Q: What does r2SCAN+rVV10 give for AgCl<sub>6</sub>Ga [P2/c]?
A: The density is 2.99 g/cm³, the energy above competing phases is 87 meV/atom and the cohesive energy is 2.61 eV/atom.

Task: estimate the optB88-vdW result for a sheet of SSeSi [P3m1] (2-layer slab).
Answer: cleavage energy 0.4 J/m2